At the PBE level, 2H-S2Sn shows a heat of formation of -0.38 eV per atom. In experiments on it, the formation enthalpy is -0.5307 eV/atom (298 K).
At the r²SCAN with spin–orbit coupling level, ordered Ba0.5Sr1.5Si [Pmc21] (remark: The undoped crystal's own electrons and holes change the coefficient by 10 μV/K or more up to 10¹⁹ per cm³ at 600 K and up to 10²⁰ at 900 K, and the second set's often at heavier doping and lower temperature too. Those values, of which some even have their sign reversed, hang on the gap, and on giving electrons and holes the same relaxation time. r2SCAN usually makes a gap too narrow. HSE06 gives these bands a gap of 0.56 eV) shows an intrinsic σ/τ along c at 300 K of 0.00074 ×10¹⁸ per Ω m s, an intrinsic σ/τ along c at 600 K of 0.061 ×10¹⁸ per Ω m s and an intrinsic σ/τ along c at 900 K of 0.37 ×10¹⁸ per Ω m s.
At the HSE06 with spin–orbit coupling level, chalcopyrite As2GeMg shows an intrinsic conductivity per unit relaxation time (σ/τ) at T = 900 K of 0.00031 ×10¹⁸ per Ω m s.
According to r²SCAN+rVV10 shifted to the HSE06 gap, Br2ClGeTl [Cm] has a RI (long-wavelength limit) of 2.38, a high-frequency dielectric constant of 5.69, a real refractive index (589 nm) of 2.64, a Δn(λ → ∞) of 0.304, an optical birefringence at 589 nm of 0.380 and a direct optical absorption onset E_onset at 1 μm⁻¹ of 1.44 eV.
At the r²SCAN level, the neutral V_Zr defect in CoZr2 [I4/mcm] (μ_Zr at the Zr-rich limit) (remark: ends as Co on Zr's site beside a vacancy of Co) shows a formation enthalpy of 2.71 eV.
According to SOGGA11, Co4Ga3Mn [P4/mmm] (remark: doubtful) has a magnetization M of 0.58 μ_B/atom.
According to PBEsol, Au2BiCu2Sn3 [P3m1] has a volume per atom of 21.1 Å³/atom.
At the r²SCAN+rVV10 level, S3SeWZr [Pm] shows an electronic DOS in a window of about ±0.4 eV centered on the Fermi energy of 0.502 states/eV per atom.